At the PET-OMat-S (machine-learned potential) level, MgHg3ZnTe5 in R3m shows a unit-cell volume (hexagonal axes) of 1049 Å³ and a number of formula units Z of 3.

According to DFT-PBE, TiVSi2 in Pmmm has a conventional cell volume of 55.19 Å³ and a number of formula units Z of 1.

At the WC level, Sr2H2BrCl in P4mm shows a unit cell volume of 120.4 Å³, a number of formula units Z of 1 and a volume per atom of 20.06 Å³.

According to HSEsol, hexagonal TbInO3 in P63cm has a cell volume V (30 atoms) of 412.5 Å³.

At the DFT-PBE level, Sc2Ru in I4/mmm shows a unit-cell volume (Z = 2) of 119.9 Å³ and a volume per atom of 19.98 Å³.

According to DFT (r2SCAN), ReO3 in P6322 has a unit cell volume of 90.36 Å³ and a number of formula units Z of 2.

According to PET-OMat-S+D3(BJ) (machine-learned potential), zinc blende ZnTe has a unit-cell volume of 225.6 Å³ and a number of formula units Z of 4.

At the DFT (r2SCAN) level, MgCoNiSn in F-43m shows a cell volume V of 230.6 Å³ and a number of atoms in the cell of 16.

At the SevenNet-l3i5 (machine-learned potential) level, CsCl-type KBr shows a unit cell volume of 66.06 Å³, a number of atoms in the cell of 2 and a volume per atom of 33.03 Å³.

At the optB88-vdW level, YRh2B2C in I4/mmm shows a volume of the conventional unit cell (Z = 2) of 149.4 Å³.

According to GFN1-xTB (tight binding), ScGa3O6 in Cm has a unit-cell volume of 215.3 Å³ and a number of atoms in the cell of 20.

According to PET-OMat-S (machine-learned potential), LiCaAs in P63/mmc has a unit cell volume of 125.6 Å³ and a number of formula units Z of 2.

According to MACE-MPA-0 (machine-learned potential), Mg4Ag3 in I4/mmm has a cell volume V (Z = 2) of 267.0 Å³ and a volume per atom of 19.07 Å³.

According to MACE-MPA-0 (machine-learned potential), Ca6Se3TeS2 in C2/m has a unit cell volume (24 atoms) of 636.4 Å³ and a volume per atom of 26.52 Å³.

At the PET-MAD-S 1.6 (machine-learned potential) level, Ti6SiSn2 in P-62m shows a unit cell volume of 161.4 Å³, a number of atoms in the cell of 9 and a volume per atom of 17.93 Å³.

According to DFT (r2SCAN), ZrGeC2 in R3m has a unit-cell volume (hexagonal axes, 12 atoms) of 172.0 Å³.